First-principles data

## orthorhombic Sc7Si2Te2 (No. 44), (010) surface plane, terminated by Sc over Sc and Sc
r²SCAN results
vacuum work function: 3.41 eV

## Nb3Pt4 (I4/mmm)
MACE-MPA-0 (machine-learned potential) results
lowest q = 0 optical phonon frequency ν_opt (minus sign if imaginary): 57.48 cm^-1